Calculated properties

Mg2YAg in #216, neutral C interstitial defect (C_i), 32-site supercell, all Δμ = 0 relative to the elemental phases by r²SCAN → defect formation energy 1.06 eV
Y4Ag3In in #166, neutral missing Y atom (VY), Y-rich by r²SCAN → defect formation energy 1.68 eV
ordered Sc0.875Al0.125N in #47, neutral missing N atom (VN) (site 3 of 4), 32-site supercell, all Δμ = 0 relative to the elemental phases by r²SCAN → defect formation energy 4.19 eV
Zn4B6O13 in I-43m, neutral B vacancy, B-rich by r²SCAN → defect formation energy 11.18 eV
CuIn2 in #142, neutral missing Cu atom (VCu), 24-atom supercell, In-rich conditions by HSE06 (remark: doubtful: it includes the strain energy of another functional's geometry) → defect formation energy 0.27 eV
Y6Zn5Al in #65, neutral missing Zn atom (VZn) (site 3 of 3), 36-site supercell, all Δμ = 0 relative to the elemental phases by PET-OMAD-S (machine-learned potential) → defect formation energy 1.30 eV
Ru in #166, neutral single vacancy (VRu) (site 2 of 2), 36-site supercell, all Δμ = 0 relative to the elemental phases by r2SCAN+D3(BJ)-ATM+SOC (remark: doubtful: it includes the strain energy of another functional's geometry) → defect formation energy 2.80 eV
ordered Mg0.5Cd0.25Zn0.25S in #156, neutral Mg self-interstitial (Mg_i), 48-site supercell, all Δμ = 0 relative to the elemental phases by r²SCAN (remark: doubtful: it includes the strain energy of another functional's geometry) → defect formation energy 1.30 eV
Mg3Ni20B6 in #225, neutral missing Mg atom (VMg), Wyckoff position 4a at (0, 0, 0), Mg-rich limit by r²SCAN → defect formation energy 1.67 eV
ordered Ga0.75Al0.25P0.75Sb0.25 in #38, neutral antisite Al on the P sublattice (AlP) (next to 4 Ga), 32-site supercell, all Δμ = 0 relative to the elemental phases by PBEsol → defect formation energy 2.12 eV
HfTa5C6 in #164, neutral antisite Hf on the Ta sublattice (HfTa) (site 2 of 3), 48-site supercell, all Δμ = 0 relative to the elemental phases by r²SCAN (remark: doubtful) → defect formation energy -0.97 eV
Zr2CoP in #11, neutral missing Co atom (VCo), Co-rich by r²SCAN → defect formation energy 1.05 eV
ordered InP0.6As0.2Sb0.2 in #8, neutral O interstitial defect (O_i), 30-site supercell, all Δμ = 0 relative to the elemental phases by MACE-MPA-0 (machine-learned potential) → defect formation energy -1.72 eV
BaCoN in #123, neutral missing N atom (VN), N-rich by r²SCAN → defect formation energy 3.72 eV
KIn2ClBr2 in #139, neutral missing K atom (VK), 30-site supercell, all Δμ = 0 relative to the elemental phases by vdW-DF (remark: doubtful: it includes the strain energy of another functional's geometry) → defect formation energy 3.33 eV
VRh in #65, neutral missing Rh atom (Va_Rh), Rh-rich by r²SCAN → defect formation energy 3.07 eV
TiNiAl2 in P4/mmm, neutral Ti-on-Ni antisite, 32-atom cell, from the pure elements by PBEsol → defect formation energy 2.07 eV
ZrNbW2N4 in P-6m2, neutral N vacancy (next to 3 W and 3 Zr), 32-atom cell, from the pure elements by PBEsol → defect formation energy 1.77 eV
BeO in #176, neutral Be self-interstitial (Be_i), 36-atom supercell, Be-rich conditions by PET-OMat-S (machine-learned potential) → defect formation energy 2.68 eV
VP2O7 in #1, neutral missing O atom (Va_O) (site 1 of 4), 40-site supercell, all Δμ = 0 relative to the elemental phases by PBEsol (remark: doubtful: it relaxed to a cell whose proportions differ from the given one's by over 8%) → defect formation energy 2.92 eV
Zr3Zn3C in #227, neutral missing Zr atom (VZr), Zr-rich by r²SCAN → defect formation energy 3.71 eV
α-BaSn(PO4)2, neutral missing Ba atom (VBa), Ba-rich by r²SCAN → defect formation energy 12.26 eV
ZnBe4Te5 in I-4, neutral Te vacancy, Te-rich by HSE06 → defect formation energy 3.97 eV
YScN2 in Pmmm, neutral Y vacancy (site 1 of 2), 24-atom cell, from the pure elements by LDA (remark: doubtful: it includes the strain energy of another functional's geometry) → defect formation energy 9.68 eV
ε-In2S3, neutral missing S atom (VS), S-rich by r²SCAN → defect formation energy 2.35 eV
Y2Sc4InN7 in #12, neutral missing N atom (VN) (next to 5 Sc and 1 Y), 42-site supercell, all Δμ = 0 relative to the elemental phases by PBEsol → defect formation energy 3.47 eV
Zr2Ti4MoN7 in #2, neutral missing N atom (VN) (next to 1 Mo, 4 Ti and 1 Zr), 42-site supercell, all Δμ = 0 relative to the elemental phases by LDA (remark: doubtful: it includes the strain energy of another functional's geometry) → defect formation energy 3.33 eV
Ga6Al2N5As3 in #1, neutral H interstitial defect (H_i), 32-site supercell, all Δμ = 0 relative to the elemental phases by PET-OMat-S (machine-learned potential) → defect formation energy 0.28 eV
Ge2TeS2 in #9, neutral missing Te atom (VTe), 30-site supercell, all Δμ = 0 relative to the elemental phases by PBEsol → defect formation energy 0.71 eV
IrGe2 in #225, neutral missing Ge atom (VGe), 24-atom supercell, Ge-rich conditions by mBEEF (remark: doubtful: it includes the strain energy of another functional's geometry) → defect formation energy 1.96 eV
hexagonal antiperovskite Ba3SbN in P63/mmc, neutral N vacancy, N-rich by r²SCAN → defect formation energy 2.78 eV
ordered In0.5Al0.5Sb in #160, neutral missing In atom (VIn) (site 2 of 2), 32-site supercell, all Δμ = 0 relative to the elemental phases by MACE-MPA-0 (machine-learned potential) → defect formation energy 1.08 eV